1. Y₂IrPdAl₄ in No. 38: r²SCAN abs. cross section per particle volume (small sphere in water, 400–700 nm) 19 μm²/μm³, abs. cross section per particle volume (small sphere in water, 700–1350 nm) 5.9 μm²/μm³
2. Y2RuB6 in Pbam: r²SCAN abs. cross section per particle volume (small sphere in water, 400–700 nm) 11 μm²/μm³, abs. cross section per particle volume (small sphere in water, 700–1350 nm) 2.8 μm²/μm³
3. VMo₂Si in No. 40: r²SCAN abs. cross section per particle volume (small sphere in water, 400–700 nm) 8.3 μm²/μm³, abs. cross section per particle volume (small sphere in water, 700–1350 nm) 3.1 μm²/μm³
4. Ca₆PtAu in No. 38: r²SCAN abs. cross section per particle volume (small sphere in water, 400–700 nm) 55 μm²/μm³, abs. cross section per particle volume (small sphere in water, 700–1350 nm) 6.4 μm²/μm³
5. AgCu₅S₄ in No. 59: r²SCAN abs. cross section per particle volume (small sphere in water, 400–700 nm) 8.6 μm²/μm³, abs. cross section per particle volume (small sphere in water, 700–1350 nm) 19 μm²/μm³
6. NiCu₂Zn₉ in No. 2: r²SCAN abs. cross section per particle volume (small sphere in water, 400–700 nm) 12 μm²/μm³, abs. cross section per particle volume (small sphere in water, 700–1350 nm) 3.6 μm²/μm³
7. Pt₂TiSi in No. 63: r²SCAN abs. cross section per particle volume (small sphere in water, 400–700 nm) 11 μm²/μm³, abs. cross section per particle volume (small sphere in water, 700–1350 nm) 3.3 μm²/μm³
8. La2MgRh5B2 in P4/mbm: r²SCAN abs. cross section per particle volume (small sphere in water, 400–700 nm) 15 μm²/μm³, abs. cross section per particle volume (small sphere in water, 700–1350 nm) 7.3 μm²/μm³
9. Mn2AuS4 in Fd-3m: r²SCAN abs. cross section per particle volume (small sphere in water, 400–700 nm) 17 μm²/μm³, abs. cross section per particle volume (small sphere in water, 700–1350 nm) 10 μm²/μm³
10. La2Au3Al in Pmm2: r²SCAN abs. cross section per particle volume (small sphere in water, 400–700 nm) 28 μm²/μm³, abs. cross section per particle volume (small sphere in water, 700–1350 nm) 5.8 μm²/μm³
11. Hf₃Ru₄Zn in No. 123: r²SCAN abs. cross section per particle volume (small sphere in water, 400–700 nm) 9.9 μm²/μm³, abs. cross section per particle volume (small sphere in water, 700–1350 nm) 6.7 μm²/μm³
12. La₃Cu₄Ga₄ in No. 71: r²SCAN abs. cross section per particle volume (small sphere in water, 400–700 nm) 25 μm²/μm³, abs. cross section per particle volume (small sphere in water, 700–1350 nm) 6.1 μm²/μm³
13. Y2Pt3CuGe4 in P-4m2: r²SCAN abs. cross section per particle volume (small sphere in water, 400–700 nm) 21 μm²/μm³, abs. cross section per particle volume (small sphere in water, 700–1350 nm) 6.7 μm²/μm³
14. Hf4Ru3Zn in Pmmm: r²SCAN abs. cross section per particle volume (small sphere in water, 400–700 nm) 12 μm²/μm³, abs. cross section per particle volume (small sphere in water, 700–1350 nm) 3.2 μm²/μm³
15. Co2Al2Si in P-3m1: r²SCAN abs. cross section per particle volume (small sphere in water, 400–700 nm) 17 μm²/μm³, abs. cross section per particle volume (small sphere in water, 700–1350 nm) 9.0 μm²/μm³
16. SrAuIn₄ in No. 63: r²SCAN abs. cross section per particle volume (small sphere in water, 400–700 nm) 13 μm²/μm³, abs. cross section per particle volume (small sphere in water, 700–1350 nm) 3.1 μm²/μm³